{"formula": "Hf₃CdN", "sg": "Cmcm", "xc": "Ziman's formula (on r²SCAN's electron-phonon coupling, with PBEsol's spin-orbit correction)", "rise of the phonon-limited resistivity with temperature at 300 K in r2SCAN, with any correction for spin-orbit coupling [% per K]": 0.367}